Calculated properties

Ta2W3Nb2 intermetallic (No. 166) / r2SCAN meta-GGA / conventional cell volume (hexagonal axes, Z = 3) 355.3 Å³
rubidium plutonium fluoride (Rb4PuF10) (No. 12) / r2SCAN+U / conventional cell volume 590.7 Å³ / number of atoms in the cell 30
zirconium arsenide (ZrAs) (No. 160) / r2SCAN meta-GGA / conventional cell volume (hexagonal axes, Z = 6) 245.8 Å³
cesium nickel fluoride (CsNiF4) (No. 123) / r2SCAN+U / conventional cell volume (Z = 1) 92.94 Å³ / volume per atom 15.49 Å³
Cu2InBS4 (No. 82) / r2SCAN meta-GGA / conventional cell volume 279.3 Å³ / number of atoms in the cell 16
Si2GeO6 (No. 46) / rigid-ion Morse (force field) / conventional cell volume 468.0 Å³ / number of atoms in the cell 36
MoTi3V2N6 (Pmm2) / GGA-PBEsol / conventional cell volume 109.5 Å³ / number of atoms in the cell 12
HfTa3Si2Ge2 (No. 6) / r2SCAN meta-GGA / conventional cell volume (Z = 1) 129.9 Å³
Pd3Cu3Ga2 intermetallic (No. 115) / r2SCAN meta-GGA / conventional cell volume (Z = 1) 107.0 Å³ / volume per atom 13.38 Å³
pyrite-type RhSe2 / HSE06+D3 / conventional cell volume (12 atoms) 209.0 Å³ / volume per atom 17.42 Å³
Ga7P3As3Sb (No. 160) / GGA-PBEsol / conventional cell volume (hexagonal axes) 937.8 Å³ / number of atoms in the cell 42
Pt5PdNi6 intermetallic (No. 71) / EAM (force field) / conventional cell volume 303.7 Å³ / number of atoms in the cell 24
O3-type NaCrS2 (No. 166) / PET-OMat-S (machine-learned potential) / conventional cell volume (hexagonal axes, 12 atoms) 217.0 Å³
potassium beryllium gallium fluoride (KBe2GaF8) (No. 12) / r2SCAN meta-GGA / conventional cell volume (24 atoms) 317.0 Å³
Cu2GaBSe4 (No. 40) / PET-OMat-S (machine-learned potential) / conventional cell volume 638.8 Å³ / number of atoms in the cell 32
RbAuO (I4/mmm) / MACE-MPA-0 (machine-learned potential) / conventional cell volume 608.4 Å³ / number of formula units Z 8